With r²SCAN, we obtain for CsMn₅Se₈ (space group No. 12) a unit cell volume (Z = 2) of 648.2 Å³. Calculations on GaB₂N₂P (space group No. 156) with PET-OMAD-S (machine-learned potential) yield a unit cell volume (6 atoms) of 57.70 Å³. Calculations on CrFeP₂ (space group No. 31) with r²SCAN yield a cell volume V of 98.72 Å³ and a number of atoms in the cell of 8. With r2SCANh, we obtain for åkermanite-type Sr₂CoSi₂O₇ a unit cell volume (Z = 2) of 331.2 Å³. With GGA-PBEsol, we obtain for MgBeZn₂Se₄ (space group No. 40) a volume of the conventional unit cell (Z = 4) of 696.5 Å³. With rev-vdW-DF2, we obtain for GePb₄C₅ (space group No. 160) a unit cell volume (hexagonal axes) of 505.9 Å³, a number of atoms in the cell of 30 and a volume per atom of 16.86 Å³. With HSE, we obtain for Ca₄Ir₂PdPtZn₂ (space group No. 8) a unit cell volume of 416.4 Å³ and a number of formula units Z of 2. Calculations on NbHTe2 (space group R3m) with r2SCAN+rVV10 yield a unit cell volume (hexagonal axes) of 247.2 Å³ and a number of atoms in the cell of 12. With SevenNet-0 (machine-learned potential), we obtain for K₂In₂O₂TeS (space group No. 25) a cell volume V (Z = 1) of 220.2 Å³. With HSE, we obtain for Al2CS (space group I-42d) a unit cell volume of 242.6 Å³ and a number of atoms in the cell of 16. Calculations on L21 Ni₂NbGa with GGA-PBE yield a cell volume V (Z = 4) of 214.7 Å³. With PET-OMAD-S (machine-learned potential), we obtain for Pb₃ZnSTe₃ (space group No. 38) a unit cell volume (Z = 2) of 495.3 Å³. With GGA-PBE, we obtain for W2ReO9 (space group Cmmm) a conventional cell volume of 334.8 Å³ and a number of formula units Z of 2. With HSEsol, we obtain for Y4Te3 (space group R-3m) a volume of the conventional unit cell (hexagonal axes) of 619.7 Å³, a number of formula units Z of 3 and a volume per atom of 29.51 Å³. With HSE, we obtain for K2CaPbBr6 (space group Fm-3m) a cell volume of 1580 Å³, a number of formula units Z of 4 and a volume per atom of 39.49 Å³. Calculations on Mg₃VO₄ (space group No. 166) with r2SCAN+U yield a unit-cell volume (hexagonal axes, Z = 3) of 227.3 Å³ and a volume per atom of 9.470 Å³.